Compound, Symmetry, Case, Method, Remark, Result
hexagonal lanthanum(III) oxide, -, "interstitial iron (Fe_i) diffusion, q=+1, unpaired electrons: 3", DFT (r2SCAN), this method missed its lab check, energy barrier for diffusion within the (0 0 1) plane 0.75 eV
zinc-blende boron monoarsenide, F-43m, "interstitial silicon (Si_i) diffusion, q=+2", hybrid DFT (HSE06), "In r2SCAN a form with the displaced host atom further from the guest, or the host further rearranged, lies up to 0.8 eV below the lowest compact form", 3D migration barrier 1.57 eV
elemental silver, -, vacancy-mediated niobium diffusion on the silver sublattice, DFT (r2SCAN), -, 3D migration barrier 0.86 eV; highest TS energy among impurity hops 0.86 eV; activation energy of the diffusion coefficient 1.72 eV; vacancy formation energy (Evf) 0.86 eV; vacancy–solute binding energy (positive values indicate attraction) 0.00 eV
MoS2, -, "N migration by the interstitial mechanism, bulk 2H, charge 0, unpaired electrons: 1", hybrid DFT (HSE06), this method missed its lab check, energy barrier for diffusion within the (0 0 1) plane 2.31 eV
Au, Fm-3m, "H migration by the interstitial mechanism, fcc", DFT (r2SCAN), -, 3D migration barrier 0.18 eV
gallium(III) nitride, -, "interstitial iron (Fe_i) diffusion, q=+1, unpaired electrons: 3", hybrid DFT (HSE06), -, migration energy barrier Em parallel to the (0 0 1) plane 0.96 eV
gallium(III) arsenide, -, "interstitial silicon (Si_i) diffusion, q=+2", RPA+ on HSE06's orbitals, -, 3D migration barrier 1.00 eV
θ-aluminium oxide, C2/m, "interstitial silver (Ag_i) diffusion, q=+1", hybrid DFT (HSE06), "The lowest form's or the saddle's largest moves, in the smaller cell and then in HSE06, add up to over 0.8 Å, so HSE06's value is less sure", Em along [0 1 0] 0.29 eV
orthorhombic CaTiO3, Pnma, "Ca migration by the vacancy mechanism, charge: 2, path: the easiest", r2SCAN on a learned potential's paths, -, activation energy for migration 2.99 eV
Co, Fm-3m, "Co migration by the vacancy mechanism, path: the easiest", r2SCAN on a learned potential's paths, -, activation energy for migration 1.16 eV
CsCl-type caesium chloride, -, "cesium diffusion via vacancies, q=-1", DFT (r2SCAN), not checked against measurements, migration barrier for the shortest hop (4.14 Å) 0.41 eV
K2CuAs, Cmcm, "interstitial copper (Cu_i) diffusion, ion charge: 1, path: the easiest", HSE06 on a learned potential's paths, -, activation energy for migration 0.39 eV
indium(III) phosphide, -, "vacancy-mediated gallium diffusion on the indium sublattice, q=-3", DFT (r2SCAN), -, 3D migration barrier 2.27 eV; highest TS energy among impurity hops 2.27 eV
TiO2, I41/amd, "P migration by the interstitial mechanism, anatase, charge +5", hybrid DFT (HSE06), -, 3D migration barrier 2.49 eV
InGaAs2, -, "Al migration by the interstitial mechanism, ordered zinc-blende, charge +3", CCSD(T) embedded in RPA+, "The program warned of gap_may_close; The region's orbitals weren't clearly set apart from the rest in both structures, so the two regions may not be alike", energy barrier for diffusion within the (0 0 1) plane 1.12 eV
ZnTe, F-43m, "Ag migration by the interstitial mechanism, zinc-blende, charge +1", DFT (r2SCAN), -, 3D migration barrier 0.25 eV
zinc(II) oxide, -, "interstitial arsenic (As_i) diffusion, q=+3", hybrid DFT (HSE06), "In r2SCAN a form with the displaced host atom further from the guest, or the host further rearranged, lies up to 0.4 eV below the lowest compact form; this method missed its lab check", energy barrier for diffusion within the (0 0 1) plane 1.05 eV
polar orthorhombic hafnium dioxide, -, "interstitial helium (He_i) diffusion, q=0", hybrid DFT (HSE06), this method missed its lab check, Em along [0 0 1] 1.42 eV
orthorhombic yttrium trifluoride, Pnma, "interstitial palladium (Pd_i) diffusion, q=+2, unpaired electrons: 2", hybrid DFT (HSE06), "If the spin changes on the way, to 0 unpaired electrons, the barrier in HSE06 could be as low as 1.63 eV", Em along [0 1 0] 1.75 eV
indium(III) antimonide, -, "indium diffusion via vacancies, ion charge: 3, path: the easiest", r2SCAN+rVV10 on a learned potential's paths, -, activation energy for migration 1.37 eV
ordered crystalline indium gallium zinc oxide, P2/m, "interstitial potassium (K_i) diffusion, q=+1", hybrid DFT (HSE06), "r2SCAN's barrier changed by -0.36 eV from the smaller supercell to the larger, so it may not be converged in the cell's size; In r2SCAN a form with the displaced host atom further from the guest, or the host further rearranged, lies up to 0.2 eV below the lowest compact form", Em along [0 1 0] 1.00 eV